Calculations on Cs$_{4}$TlBr$_{6}$ [P4/mnc, No. 128] with r²SCAN+rVV10 yield a volume of the unit cell (Z = 2) of 863.1 Å³ and a volume per atom of 39.23 Å³.

With PBE, we obtain for wurtzite GaP [P63mc] a volume of the unit cell of 83.34 Å³ and a number of atoms in the cell of 4.

Calculations on Ti$_{2}$CoAl$_{3}$ [R$\bar{3}$m, No. 166] with HSE06 yield a volume of the unit cell (hexagonal axes) of 260.5 Å³ and a number of formula units Z of 3.

With PBE, we obtain for TiTa [Cmmm, No. 65] a volume of the unit cell of 70.69 Å³ and a number of formula units Z of 2.